Calculated properties

1. film of tetragonal SrGa$_4$(112) on cubic ScAl$_3$(100): r²SCAN+rVV10 interfacial work of separation 1.74 J/m², shortest interatomic distance across the interface 2.59 Å, contact potential across the interface -0.618 eV
2. film of hexagonal BN(0001) on rhombohedral Bi$_2$Te$_2$Se(0001): r²SCAN+rVV10 interfacial work of separation 0.284 J/m², shortest interatomic distance across the interface 3.68 Å, interfacial dipole shift -0.235 eV